First-principles data

Q: What does r2SCAN+rVV10 give for Ag2ScInSe4 (space group I-4)?
A: The calculated min. direct gap is 1.63 eV.

Task: estimate the HSE06 result for Cs2PbHgF6 (space group Fm-3m).
Answer: calculated min. direct gap 4.29 eV, calculated E_gap with SO coupling 3.36 eV and calculated direct band gap with SOC 4.19 eV

Task: estimate the r2SCAN+U result for La4MgTi3O12 (space group P-1).
Answer: calculated min. direct gap 0.83 eV

Q: What does HSE06 give for Sr2La2MgO4(O2)2 (space group C2/c)?
A: The calculated min. direct gap is 4.37 eV.

Q: What does r²SCAN give for SrHfGe2O7 (space group C2)?
A: The calculated min. direct gap is 4.54 eV and the calculated E_gap with SO coupling is 4.54 eV.

Q: What does HSE06 give for FrK2Au3Sb2 (space group R-3m)?
A: The calculated min. direct gap is 1.44 eV, the calculated E_gap with SO coupling is 1.24 eV and the calculated direct band gap with SOC is 1.24 eV.